{"compound": "Hg2Zn4S5Se", "space_group": "R3m", "method": "r²SCAN", "volume of the unit cell (hexagonal axes, 36 atoms) [Å³]": 795.6}
{"compound": "Hf2TiCN2", "space_group": "P3m1", "method": "PET-OMAD-S (machine-learned potential)", "volume of the unit cell [Å³]": 65.95, "number of formula units Z": 1, "volume per atom [Å³]": 10.99}